DFT results

Calculations on Sr2MnHfO6 in I4/m (at 600 K) with r2SCAN+U yield an ω at 50% κph accumulation (100 nm grains) of 160 cm-1 and an ω at 90% κph accumulation (100 nm grains) of 413 cm-1.